BiCrSe3 (space group P21/m) by r2SCAN+rVV10 → shear modulus 18.6 GPa, modulus of elasticity 47.6 GPa, Poisson's ratio (μ) 0.28, density 6.61 g/cm³, B 32.2 GPa, universal anisotropy index A^U 2.2
TiIrPdGa (space group I-4m2) by DFT (r2SCAN) → worst-axis ρ_0λ 84.9 ×10⁻¹⁶ Ω m²
CuAu-I GaAlAs2, arsenic-on-gallium antisite by hybrid DFT (HSE06) → ZPL energy for hole capture by the 0 charge state 0.92 eV, Franck–Condon relaxation energy on hole trapping by the 0 charge state 0.15 eV, avg. phonon energy (h⁺ capture at q = 0) 30 meV, lower bound on the Huang–Rhys factor S for hole capture in charge state 0 4.9, classical barrier for nonradiative hole capture in charge state 0 1.03 eV, PL band maximum ħω_max for radiative capture of a VBM hole in charge state 0 0.78 eV
I4/mmm Dy2O2Te(101)/P42/mnm TiO2(110) stack by r2SCAN+rVV10 with HSE06 band edges (remark: 4f levels left out) → valence-band offset (film minus the substrate) 3.04 eV, conduction-band offset (film minus the substrate) 1.33 eV
InAl3P2SbAs (space group Amm2), at 1.5 GPa by GFN1-xTB (tight binding) → lowest zone-centre optic mode frequency (negative when imaginary) -84.18 cm⁻¹
Y7PS5 (space group C2/m) by DFT (r2SCAN) → enthalpy of formation -2.01 eV atom⁻¹
MgFeCrO4 (space group P4122), at 600 K by r2SCAN+U → median MFP of heat-carrying phonons 58 nm, median speed of heat-carrying phonons 4.4 km/s, τ_median of heat-conducting phonons 12 ps
Th3As2N2 (space group C2/m) by hybrid DFT (HSE06) → calculated band gap 0.95 eV
GeSi2 (space group P-3m1), -1.2% biaxial strain in the (0001) plane by Tersoff (force field) → mean atomic volume 20.5 A^3/atom
Zn4B6O12S (space group I-43m) by DFT (r2SCAN) → peak electromechanical coupling k² of the shear thickness mode 0.1 %, max. e31,f (clamped film) 0.07 C/m², maximum energy harvesting figure of merit 0.1 GPa
Sc2V4O9 (space group P2/c) by r2SCAN+U shifted to the HSE06 gap → RI at 589 nm (along b) 2.34, refractive index at 589 nm at 14° to the c axis 2.43, RI at 589 nm (vibration direction 46° from a) 2.47
ZrO2 (space group Pnma), at 300 K by DFT (r2SCAN) → lattice thermal conductivity along the a axis within a single 100 nm grain 6.8 W/(m K), b-axis lattice thermal conductivity of a single 100 nm grain 9.2 W/(m K), phonon thermal conductivity in the c direction inside one 100 nm grain 7.4 W/(m K)
Nb2In2CS2 (space group R-3m) by vdW-DF3-opt2 → enthalpy of formation -0.74 eV atom⁻¹
AgCuHgGeS4 (space group I-4), germanium-site vacancy by hybrid DFT (HSE06) → transition level (2+/0) above E_v 0.51 eV, transition level (2+/0) below E_c 0.53 eV, transition level (0/2−) above E_v 1.02 eV, transition level (0/2−) below E_c 0.02 eV
Er3Pd20P6 (space group Fm-3m) by DFT (r2SCAN) → V_zz at the P nucleus 0.66 ×10²¹ V/m², P-site field-gradient asymmetry parameter 0.00
Ba2SnIn (space group Cm) by PET-OMat-S (machine-learned potential) → mean atomic volume 46.9 A^3/atom
Ge5Te4Se (space group C2/m), electron transport by r2SCAN + spin-orbit coupling (remark: The undoped crystal's own electrons and holes change the coefficient by 10 μV/K or more up to 10¹⁸ per cm³ at 300 K, up to 10¹⁹ at 600 K and up to 10²⁰ at 900 K, and the second set's often at heavier doping and lower temperature too. Those values, of which some even have their sign reversed, hang on the gap, and on giving electrons and holes the same relaxation time. r2SCAN usually makes a gap too narrow. HSE06 gives these bands a gap of 0.28 eV) → (S²σ/τ)_max at room temperature subject to abs(S) ≥ 100 μV/K 31 ×10¹⁰ W/(m K² s)
Pd5Si2 (space group C2/c), at 8 GPa by DFT (PBEsol) → density of states N(E) averaged over approximately E_F ± 0.4 eV 0.323 states/eV per atom
CaGaN (space group P4/nmm) by DFT (r2SCAN) → interband contribution to ε_2 at 0.5 eV 0.49, interband contribution to ε_2 at 0.75 eV 9.2, interband contribution to ε_2 at 1 eV 12, interband contribution to ε_2 at 1.25 eV 12, interband contribution to ε_2 at 1.5 eV 5.2, interband contribution to ε_2 at 2 eV 3.9
La2Au3Zn4Sn (space group P-4m2) by DFT (r2SCAN) → interband contribution to ε_2 at 0.5 eV 80, interband contribution to ε_2 at 0.75 eV 47, interband contribution to ε_2 at 1 eV 30, interband contribution to ε_2 at 1.25 eV 22, interband contribution to ε_2 at 1.5 eV 25, interband contribution to ε_2 at 2 eV 16
Mo3SiB2 (space group I-4m2) by DFT (r2SCAN) → density 8.13 g/cm³, E_coh per atom 6.13 eV atom⁻¹, DOS at E_F 0.374 per eV per atom
CaPbO3 (space group Pnma) by HSE06 + spin-orbit coupling → intrinsic σ/τ along the a axis at 900 K 0.00022 ×10¹⁸ per Ω m s, undoped electrical conductivity over relaxation time along the b axis at 900 K 0.00020 ×10¹⁸ per Ω m s, conductivity-to-relaxation-time ratio (undoped, c direction, 900 K) 0.00018 ×10¹⁸ per Ω m s
Cs2PrErSe4 (space group P2/m) by r2SCAN+rVV10 (remark: 4f levels left out) → E_above_hull 10 meV per atom, density 5.60 g/cm³
AgCu6In (space group P-6m2) by DFT (PBEsol) → mean atomic volume 13.2 A^3/atom